| Formula | Space group | System | Method | Result |
|---|---|---|---|---|
| Mo2MnB4 | Immm | double counting: fixed, bands: r2scan, kelvin: 600 | r2SCAN+DMFT at 600 K with a fixed double counting, paramagnetic | DMFT spectral gap in the paramagnetic state 0.0 eV; DMFT local moment m_loc on long timescales 1.52 Bohr magnetons; instantaneous on-site magnetic moment m_inst (DMFT) 2.39 Bohr magnetons |
| antiperovskite Mn3GaC | Pm-3m | double counting: fixed, bands: r2scan, kelvin: 600 | r2SCAN+DMFT at 600 K with a fixed double counting, paramagnetic | DMFT spectral gap in the paramagnetic state 0.0 eV; largest long-lived local moment along one axis in paramagnetic DMFT 1.12 Bohr magnetons; largest single-axis instantaneous local moment from dynamical mean-field theory 2.19 Bohr magnetons |